First-principles data

We ran r2SCAN+rVV10 on orthorhombic K₂LiAgCl₄ (Imma, no. 74) and found that its energy above hull (E_hull) is 51 meV/atom, its cohesive energy Ec is 3.28 eV per atom and its crystallographic density Dx is 2.90 g/cm³.
We ran HSE06 hybrid DFT on rhombohedral Eu₃MoO₆ (R3̄, no. 148) and found that its calculated VBM–CBM gap is 0.00 eV.
When a-Ge₁₆Sb₄₈Te₃₆ (at.%) is calculated with r2SCAN+rVV10 (remark: a learned potential made the glass; its conductivities tend to be high), the minimum thermal conductivity at 300 K (Cahill-Pohl model) is 0.26 W/m·K, the Cahill-Pohl lower limit to the thermal conductivity at high T is 0.27 W/m·K, the longitudinal speed of sound is 2.36 km/s and the transverse elastic wave velocity is 1.29 km/s.
When tetragonal LaMgSn₂ (I4̄2m, no. 121) is calculated with r2SCAN meta-GGA, the DOS-weighted average phonon frequency ωav is 115 1/cm, the first-moment Debye temperature is 220 K, the largest phonon band gap is 32 1/cm, the zero-point energy correction is 21.3 meV/atom and the constant-volume specific heat (Cv, 298 K) is 0.242 kJ/(kg K).
When Y8Si3SeS4 (R-3m) is calculated with r2SCAN meta-GGA, the free-carrier plasma energy without interband screening is 3.67 eV, the position of the lowest plasmon resonance is 16.74 eV, the solar-weighted absorptance of an optically thick sample is 61 %, the visible light transmission (VLT) through a 10 nm film is 46 %, the width of the hyperbolic frequency range is 0.00 eV and the average interband ε₂ between 800 and 2500 nm is 6.1.
When cubic TbCu₄Ag (F4̄3m, no. 216) is calculated with r2SCAN meta-GGA, the 11 component of the elastic stiffness tensor in Voigt notation is 182 GPa, the 12 component of the elastic stiffness tensor in Voigt notation is 90.6 GPa and the 44 component of the elastic stiffness tensor in Voigt notation is 40.0 GPa.
We ran r2SCAN meta-GGA on infinite-layer CaCuO₂ (at T = 600 K) and found that its force from third-order IFCs as % of that from second-order IFCs at classical thermal displacements is 26, its % of heat-carrying phonon scattering from 4ph processes is 23 and its percentage of lattice thermal conductivity from wave-like tunnelling is 10.
When P6₃/mmc Ru(0001) on top of Immm Sr₂PdO₃(001) is calculated with r2SCAN+rVV10 (remark: this method failed a lab check: work of separation), the W_sep is 0.93 J m-2.
When monoclinic Ag₂InGaO₄ (P2/c, no. 13) (m/n superlattice, m = 2, n = 2) is calculated with r2SCAN+D4 (remark: doubtful), the orientationally averaged effective hole mass (harmonic average) is 0.779 mₑ.
When orthorhombic W₂Si (Fddd, no. 70) is calculated with N12, the density of states within about 0.4 eV of the Fermi energy is 0.519 states/eV per atom.
When monoclinic Ce₂Ni₅B₄ (C2/m, no. 12) is calculated with r2SCAN meta-GGA, the ΔEf is -0.49 eV per atom.
We ran r2SCAN+rVV10 on orthorhombic SiS₂ and found that its conduction-band effective mass along a is 0.72 mₑ, its electron effective mass along [010] is 0.87 mₑ and its conduction-band effective mass along c is 1.3 mₑ.